{"formula": "orthorhombic GdAlO3", "xc": "r2SCAN", "splitting between the top valence band and the next same-spin band [eV]": 0.00}
{"formula": "Sc4ZrPd", "sg": "P4/mmm", "xc": "r2SCAN", "average volume per atom [Å³ per atom]": 22.1}
{"formula": "ZnInGaTe3S", "sg": "P1", "xc": "r2SCAN+rVV10", "conduction-band density-of-states effective mass [m0]": 0.26, "CB effective density of states at 300 K [cm^-3]": 3.4e+18, "energy separation between the two lowest conduction bands [eV]": 0.70, "effective mass (holes) [m0]": 0.56, "DOS effective mass m*_DOS (holes) [m0]": 1.2, "hole effective density of states (Nv) at 300 K [cm^-3]": 3.4e+19}
{"formula": "BeGa2I4", "sg": "Cm", "xc": "r2SCAN+rVV10", "CBM effective mass [m0]": 0.68}
{"formula": "Cu2Te2O5Br2", "sg": "P-4", "xc": "r2SCAN", "remark": "without LO-TO splitting", "ω_max(Γ) [cm⁻¹]": 751}
{"formula": "MgAg6Al2", "sg": "C2/c", "xc": "r2SCAN", "nearest-neighbour Ag–Al distance [Å]": 2.69, "nearest-neighbour Mg–Ag distance [Å]": 2.80}
{"formula": "Sc6Sn2O", "sg": "P-3m1", "xc": "r2SCAN", "plasma energy [eV]": 2.34, "r.m.s. Fermi speed [×10⁵ m/s]": 2.80, "ρ0λ product [×10⁻¹⁶ Ω m²]": 27.3, "lowest Drude plasma frequency [eV]": 1.93, "largest principal plasma frequency [eV]": 2.52, "ρ0λ along the best axis [×10⁻¹⁶ Ω m²]": 24.6}
{"formula": "FeBON", "sg": "P4/nmm", "xc": "HSE06", "calculated band gap Eg [eV]": 0.31}
{"formula": "ZnCdTi2O6", "sg": "R3", "case": "1/1 SL", "xc": "AM05", "remark": "doubtful", "CBM effective mass [m0]": 2.33}
{"formula": "Ba2AgIn", "sg": "P21/m", "xc": "r2SCAN", "Ba 5p orbital occupancy per atom": 6.0, "barycentre of the filled part of the Ba 5p band referenced to the Fermi energy [eV]": -14.49, "Ag 4d orbital occupancy per atom": 9.9, "barycentre of the filled part of the Ag 4d band referenced to the Fermi energy [eV]": -4.97, "In 5s orbital occupancy per atom": 1.6, "barycentre of the filled part of the In 5s band referenced to the Fermi energy [eV]": -5.27}
{"formula": "NaSc2BiO6", "sg": "R3", "xc": "LDA", "calculated smallest direct gap [eV]": 2.031}
{"formula": "CrRh2", "sg": "P63/mmc", "case": "ε_biax = +1% in the (11-20) plane", "xc": "r2SCAN", "unit cell dimension a [Å]": 2.668, "unit cell dimension c [Å]": 12.95, "crystallographic density Dx [g/cm³]": 10.81, "mean nearest-neighbour distance [Å]": 2.532, "minimum distance from Cr to its nearest neighbors [Å]": 2.532, "distance from Cr to its farthest first-shell neighbor [Å]": 2.668}